Simulation summary

Q: What does r²SCAN shifted to the HSE06 gap give for langasite-type Ba3Ga3NbSi2O14?
A: The onset of direct absorption at 1 per μm is 5.31 eV, the calculated onset above band gap is 0.10 eV, the onset of direct absorption at 10 per μm is 5.32 eV, the direct absorption at 589 nm is 0.00 per μm and the efficiency of an ideal solar cell 0.5 μm thick by direct absorption is 0.0 %.

Task: estimate the r²SCAN+rVV10 shifted to the HSE06 gap result for In3ThCl7 (Cm, #8).
Answer: onset of direct absorption at 1 per μm 3.63 eV, calculated onset above band gap 0.25 eV, onset of direct absorption at 10 per μm 3.70 eV, direct absorption at 589 nm 0.00 per μm and efficiency of an ideal solar cell 0.5 μm thick by direct absorption 0.7 %

Q: What does r²SCAN+rVV10 shifted to the HSE06 gap give for BaMgS2 (Cmcm, #63)?
A: The onset of direct absorption at 1 per μm is 4.14 eV, the calculated onset above band gap is 0.92 eV, the onset of direct absorption at 10 per μm is 4.80 eV, the direct absorption at 589 nm is 0.00 per μm and the efficiency of an ideal solar cell 0.5 μm thick by direct absorption is 0.1 %.

Q: What does r²SCAN shifted to the HSE06 gap give for Rb3Na(SeO3)2 (P-3m1, #164)?
A: The onset of direct absorption at 1 per μm is 5.68 eV, the calculated onset above band gap is 0.18 eV, the onset of direct absorption at 10 per μm is 5.76 eV, the direct absorption at 589 nm is 0.00 per μm and the efficiency of an ideal solar cell 0.5 μm thick by direct absorption is 0.0 %.

Q: What does r²SCAN+rVV10 shifted to the HSE06 gap give for LiGeCl3 (R3m, #160)?
A: The onset of direct absorption at 1 per μm is 5.33 eV, the calculated onset above band gap is 0.07 eV, the onset of direct absorption at 10 per μm is 5.37 eV, the direct absorption at 589 nm is 0.00 per μm and the efficiency of an ideal solar cell 0.5 μm thick by direct absorption is 0.0 %.

Q: What does r²SCAN shifted to the HSE06 gap give for LaAgTiO4 (P4/nmm, #129)?
A: The onset of direct absorption at 1 per μm is 3.30 eV, the calculated onset above band gap is 0.24 eV, the onset of direct absorption at 10 per μm is 4.57 eV, the direct absorption at 589 nm is 0.00 per μm and the efficiency of an ideal solar cell 0.5 μm thick by direct absorption is 1.8 %.

Task: estimate the r²SCAN+rVV10 shifted to the HSE06 gap result for K2CaGeCl6 (R3, #146).
Answer: onset of direct absorption at 1 per μm 4.86 eV, calculated onset above band gap 0.03 eV, onset of direct absorption at 10 per μm 4.95 eV, direct absorption at 589 nm 0.00 per μm and efficiency of an ideal solar cell 0.5 μm thick by direct absorption 0.0 %

Task: estimate the r²SCAN shifted to the HSE06 gap result for Ag6Mo10O33 (P-1).
Answer: onset of direct absorption at 1 per μm 3.22 eV, calculated onset above band gap 0.10 eV, onset of direct absorption at 10 per μm 3.70 eV, direct absorption at 589 nm 0.00 per μm and efficiency of an ideal solar cell 0.5 μm thick by direct absorption 2.5 %

Task: estimate the r²SCAN+U shifted to the HSE06 gap result for EuMn(CO3)2 (R-3, #148).
Answer: onset of direct absorption at 1 per μm 3.19 eV, calculated onset above band gap 0.14 eV, onset of direct absorption at 10 per μm 3.30 eV, direct absorption at 589 nm 0.00 per μm and efficiency of an ideal solar cell 0.5 μm thick by direct absorption 2.8 %

Q: What does r²SCAN+rVV10 shifted to the HSE06 gap give for C14H18O12S2Zn (P-1, #2)?
A: The onset of direct absorption at 1 per μm is 3.99 eV, the calculated onset above band gap is 0.28 eV, the onset of direct absorption at 10 per μm is 4.29 eV, the direct absorption at 589 nm is 0.00 per μm and the efficiency of an ideal solar cell 0.5 μm thick by direct absorption is 0.2 %.

Q: What does r²SCAN shifted to the HSE06 gap give for Ba4YSbO8 (Cmmm, #65)?
A: The onset of direct absorption at 1 per μm is 5.26 eV, the calculated onset above band gap is 0.57 eV, the onset of direct absorption at 10 per μm is 6.11 eV, the direct absorption at 589 nm is 0.00 per μm and the efficiency of an ideal solar cell 0.5 μm thick by direct absorption is 0.0 %.

Q: What does r²SCAN+rVV10 shifted to the HSE06 gap give for C12H16Br2 (P21/c, #14)?
A: The onset of direct absorption at 1 per μm is 3.95 eV, the calculated onset above band gap is 0.35 eV, the onset of direct absorption at 10 per μm is 4.18 eV, the direct absorption at 589 nm is 0.00 per μm and the efficiency of an ideal solar cell 0.5 μm thick by direct absorption is 0.0 %.

Task: estimate the r²SCAN shifted to the HSE06 gap result for Cs2Cu(SeO3)2 (C2/m, #12).
Answer: onset of direct absorption at 1 per μm 3.03 eV, calculated onset above band gap 0.00 eV, direct absorption at 589 nm 0.00 per μm and efficiency of an ideal solar cell 0.5 μm thick by direct absorption 2.9 %

Task: estimate the r²SCAN+U shifted to the HSE06 gap result for Na3CeI4Br2 (C2).
Answer: onset of direct absorption at 1 per μm 5.02 eV, calculated onset above band gap 0.74 eV, onset of direct absorption at 10 per μm 6.05 eV, direct absorption at 589 nm 0.00 per μm and efficiency of an ideal solar cell 0.5 μm thick by direct absorption 0.0 %

Q: What does r²SCAN shifted to the HSE06 gap + spin-orbit coupling give for Pb2P2O7 (P-1, #2)?
A: The onset of direct absorption at 1 per μm is 4.96 eV, the calculated onset above band gap is 0.24 eV, the onset of direct absorption at 10 per μm is 5.33 eV, the direct absorption at 589 nm is 0.00 per μm and the efficiency of an ideal solar cell 0.5 μm thick by direct absorption is 0.0 %.

Task: estimate the r²SCAN+rVV10 shifted to the HSE06 gap result for C8H16CaO9P2 (C2/c, #15).
Answer: onset of direct absorption at 1 per μm 5.16 eV, calculated onset above band gap 0.00 eV, onset of direct absorption at 10 per μm 5.39 eV, direct absorption at 589 nm 0.00 per μm and efficiency of an ideal solar cell 0.5 μm thick by direct absorption 0.0 %